Calculated properties

| compound | space group | system | theory | strain along the (110) plane normal [%] |
|---|---|---|---|---|
| MgPd4Ag4 | I4/mmm | ε_biax = -1.5% in the (110) plane | DFT (r2SCAN) | 2.030 |
| BaSr2AlO4F | I4/mcm | ε_biax = -2.4% in the (110) plane | hybrid DFT (HSE06) | 1.745 |